{"formula": "Mn3FeAl4", "sg": "P4/mmm, no. 123", "xc": "r²SCAN", "average energy of a set of vacancies [eV]": 1.71}